Calculated properties

1. Ca3GaAs3 (Pnma, #62), electrons as charge carriers: HSE06 with spin–orbit coupling highest power factor over relaxation time (300 K) 9.7 ×10¹⁰ W/(m K² s), highest power factor over relaxation time (600 K) 22 ×10¹⁰ W/(m K² s), highest power factor over relaxation time (900 K) 34 ×10¹⁰ W/(m K² s)